Calculated properties

r2SCAN meta-GGA run on CdHgZn2S4 (Cm), -1.5% uniaxial strain along [010] finished: distance from sulfur to the furthest atom in its first coordination sphere = 2.551 Å, mean lateral strain ε_lat = 0.473 %